Compound & Space group & System & Functional & Remark & Result \\
\hline
N3Ti2Zr & I4/mmm, No. 139 & - & PBEsol+DMFT & - & largest lasting moment of a d shell in the paramagnet 0.092 μB; largest instantaneous moment of a d shell 1.441 μB; mass enhancement of the quasiparticles 1.181 \\
Co3Ir5Ru4 & P3m1, No. 156 & - & PBEsol+DMFT & - & largest lasting moment of a d shell in the paramagnet 0.645 μB; largest instantaneous moment of a d shell 1.628 μB \\
PdTe2 (palladium ditelluride) & Pa-3, No. 205 & at 4 GPa & PBEsol+DMFT & - & largest lasting moment of a d shell in the paramagnet 0.041 μB; largest instantaneous moment of a d shell 0.786 μB; mass enhancement of the quasiparticles 1.023 \\
Al4Rh3Ru & Pmmm, No. 47 & - & PBEsol+DMFT & - & largest lasting moment of a d shell in the paramagnet 0.068 μB; largest instantaneous moment of a d shell 1.354 μB \\
CN2Ta2Ti & Ama2, No. 40 & - & PBEsol+DMFT & - & largest lasting moment of a d shell in the paramagnet 0.075 μB; largest instantaneous moment of a d shell 1.431 μB; mass enhancement of the quasiparticles 1.035 \\
PtRh4 & I4/m, No. 87 & - & PBEsol+DMFT & - & largest lasting moment of a d shell in the paramagnet 0.151 μB; largest instantaneous moment of a d shell 1.319 μB; mass enhancement of the quasiparticles 1.204 \\
Hf4MoNb & Cmmm, No. 65 & - & PBEsol+DMFT & - & largest lasting moment of a d shell in the paramagnet 0.105 μB; largest instantaneous moment of a d shell 1.762 μB; mass enhancement of the quasiparticles 1.041 \\
MnRu2Li & Fm-3m & - & PBEsol+DMFT & not the ground state & largest lasting moment of a d shell in the paramagnet 1.375 μB; largest instantaneous moment of a d shell 2.403 μB; mass enhancement of the quasiparticles 2.143 \\
LaRh2In2B & P4/mmm & - & PBEsol+DMFT & - & largest lasting moment of a d shell in the paramagnet 0.129 μB; largest instantaneous moment of a d shell 1.215 μB; mass enhancement of the quasiparticles 1.120 \\
C6Fe2Y & P-31m, No. 162 & - & PBEsol+DMFT & doubtful: the cell's symmetry or starting geometry may have kept it from a lower structure & largest lasting moment of a d shell in the paramagnet 0.547 μB; largest instantaneous moment of a d shell 1.840 μB \\
Ni7Pt & P-6m2, No. 187 & -2.4% biaxial strain in the (0001) plane & PBEsol+DMFT & - & largest lasting moment of a d shell in the paramagnet 0.440 μB; largest instantaneous moment of a d shell 1.049 μB; mass enhancement of the quasiparticles 2.242 \\
Heusler MnCo2Si & Fm-3m & +2% biaxial strain in the (111) plane & PBEsol+DMFT & - & largest lasting moment of a d shell in the paramagnet 3.332 μB; largest instantaneous moment of a d shell 3.527 μB \\
GaO2Pd & P63/mmc, No. 194 & Si incorporated on the Ga sublattice (SiGa), 12.5% Si & PBEsol+DMFT & - & largest lasting moment of a d shell in the paramagnet 0.176 μB; largest instantaneous moment of a d shell 0.872 μB \\
IrTi2 & I4/mcm, No. 140 & on the lattice of Zr2Ir & PBEsol+DMFT & - & largest lasting moment of a d shell in the paramagnet 0.290 μB; largest instantaneous moment of a d shell 1.626 μB; mass enhancement of the quasiparticles 1.327 \\
Zr3Cr2C2N3 & I4mm & - & PBEsol+DMFT & - & largest lasting moment of a d shell in the paramagnet 3.099 μB; largest instantaneous moment of a d shell 3.305 μB \\
Cu2MnNi5 & I4/mmm, No. 139 & at 8 GPa & PBEsol+DMFT & - & largest lasting moment of a d shell in the paramagnet 3.145 μB; largest instantaneous moment of a d shell 3.393 μB \\
Co4PtNi & P-6m2 & - & PBEsol+DMFT & - & largest lasting moment of a d shell in the paramagnet 1.072 μB; largest instantaneous moment of a d shell 1.716 μB; mass enhancement of the quasiparticles 2.532 \\
As2Co2Nd & I4/mmm, No. 139 & - & PBEsol+DMFT & - & largest lasting moment of a d shell in the paramagnet 0.453 μB; largest instantaneous moment of a d shell 1.423 μB; mass enhancement of the quasiparticles 1.828 \\
ClCr2ISe2 & Pmm2, No. 25 & +1% biaxial strain in the (001) plane & PBEsol+DMFT & - & largest lasting moment of a d shell in the paramagnet 3.278 μB; largest instantaneous moment of a d shell 3.478 μB \\
cubic perovskite calcium ferrate(IV) & - & on the lattice of SrFeO3 & PBEsol+DMFT & - & largest lasting moment of a d shell in the paramagnet 3.708 μB; largest instantaneous moment of a d shell 3.874 μB \\
GeNiO3 & R3c, No. 161 & - & PBEsol+DMFT & not the ground state & largest lasting moment of a d shell in the paramagnet 1.874 μB; largest instantaneous moment of a d shell 1.909 μB \\
Ca2MnO4 (dicalcium manganate) & Cmce, No. 64 & neutral Mn vacancy (VMn), 28-atom cell & PBEsol+DMFT & not the ground state & largest lasting moment of a d shell in the paramagnet 2.875 μB; largest instantaneous moment of a d shell 3.110 μB \\
Al4Co2Rh3 & Pmmm, No. 47 & - & PBEsol+DMFT & - & largest lasting moment of a d shell in the paramagnet 1.802 μB; largest instantaneous moment of a d shell 1.986 μB \\
AgCuAsO4 & I-4 & - & PBEsol+DMFT & - & largest lasting moment of a d shell in the paramagnet 0.888 μB; largest instantaneous moment of a d shell 0.961 μB \\
NaLa2FeO6 & R-3 & Sr substituting for La, 1 in 6 & PBEsol+DMFT & - & largest lasting moment of a d shell in the paramagnet 2.825 μB; largest instantaneous moment of a d shell 3.099 μB \\
La2Mn4Sn4Y & Immm, No. 71 & at 6 GPa & PBEsol+DMFT & not the ground state & largest lasting moment of a d shell in the paramagnet 3.548 μB; largest instantaneous moment of a d shell 3.683 μB \\
WIrCoCu & F-43m & at 2 GPa & PBEsol+DMFT & - & largest lasting moment of a d shell in the paramagnet 0.652 μB; largest instantaneous moment of a d shell 1.537 μB; mass enhancement of the quasiparticles 1.756 \\
MnIr4CuGe2 & P4/mmm & - & PBEsol+DMFT & not the ground state & largest lasting moment of a d shell in the paramagnet 3.786 μB; largest instantaneous moment of a d shell 3.907 μB \\
Hf2Ru6Sc3Ta & Cmmm, No. 65 & - & PBEsol+DMFT & - & largest lasting moment of a d shell in the paramagnet 0.037 μB; largest instantaneous moment of a d shell 1.449 μB; mass enhancement of the quasiparticles 1.061 \\
NiAg3 & P4/nmm & - & PBEsol+DMFT & - & largest lasting moment of a d shell in the paramagnet 0.342 μB; largest instantaneous moment of a d shell 1.016 μB; mass enhancement of the quasiparticles 1.993 \\
CCrHfN & P3m1, No. 156 & - & PBEsol+DMFT & not the ground state & largest lasting moment of a d shell in the paramagnet 2.383 μB; largest instantaneous moment of a d shell 2.754 μB \\
RhSn2 & I4/mcm & - & PBEsol+DMFT & - & largest lasting moment of a d shell in the paramagnet 0.063 μB; largest instantaneous moment of a d shell 1.154 μB; mass enhancement of the quasiparticles 1.061 \\